NiPt3Si4 (space group P21/m), temperature: 1600 by PET-MAD, by classical dynamics at 300 K => linear thermal expansion coefficient at 300 K from molecular dynamics with a universal interatomic potential 10.2 ppm/K